Computed values

Q: What does PBEsol give for MoGe in P213?
A: The cell volume is 120.8 Å³ and the number of atoms in the cell is 8.

Q: What does rigid-ion Morse (force field) give for cubic NdAlO₃?
A: The cell volume is 54.81 Å³, the number of formula units Z is 1 and the volume per atom is 10.96 Å³.

Q: What does vdW-DF-cx give for 3R-ZrCl₂?
A: The cell volume (hexagonal axes, 9 atoms) is 191.4 Å³.

Task: estimate the rev-vdW-DF2 result for V₂CAs MAX phase.
Answer: cell volume (8 atoms) 94.16 Å³

Task: estimate the MS1 result for sodalite-type Mg₄P₆N₁₂S.
Answer: cell volume (Z = 2) 569.3 Å³

Q: What does MACE-MPA-0 (machine-learned potential) give for GeSiC2 in P3m1?
A: The cell volume (4 atoms) is 45.98 Å³.

Q: What does PBEsol give for Ce₂InGe₂ in No. 127?
A: The cell volume is 232.6 Å³ and the number of formula units Z is 2.

Task: estimate the optB88-vdW result for Cs2PtH3F3 in Fmm2.
Answer: cell volume 684.3 Å³ and number of atoms in the cell 36

Task: estimate the WC result for KNa2Au3P2 in R-3m.
Answer: cell volume (hexagonal axes, 24 atoms) 554.9 Å³

Task: estimate the PBE result for NiZrF₆ in No. 225.
Answer: cell volume 526.1 Å³, number of atoms in the cell 32 and volume per atom 16.44 Å³

Q: What does SevenNet-0 (machine-learned potential) give for TiWSi in P-62m?
A: The cell volume is 137.4 Å³ and the number of formula units Z is 3.

Task: estimate the PET-OMat-S+D3(BJ) (machine-learned potential) result for Ga₃Sc₂InN₆ in No. 156.
Answer: cell volume 127.7 Å³ and number of atoms in the cell 12

Q: What does PBEsol give for HfMoN₂ in No. 187?
A: The cell volume is 49.47 Å³ and the number of formula units Z is 1.

Q: What does PET-OMat-S (machine-learned potential) give for Pt₂Ge in No. 194?
A: The cell volume is 96.05 Å³ and the number of atoms in the cell is 6.

Q: What does PET-OMAD-S (machine-learned potential) give for LiInSe₂ in No. 123?
A: The cell volume (Z = 1) is 84.02 Å³.

Q: What does PET-OMAD-S (machine-learned potential) give for AgRhSe₂ in No. 166?
A: The cell volume (hexagonal axes, 12 atoms) is 223.8 Å³ and the volume per atom is 18.65 Å³.